| Crystal | Symmetry | Theory | Direct contribution to the absorption coefficient at 589 nm [per μm] | η_max of an ideal 0.5 μm thick solar cell (direct transitions only) [%] |
|---|---|---|---|---|
| Ra2AmNbO6 | Fm-3m | r²SCAN shifted to the HSE06 gap | 0.00 | 6.0 |
| cubic Pb2Ir2O7 | Fd-3m | r²SCAN shifted to the HSE06 gap | 68 | 12.5 |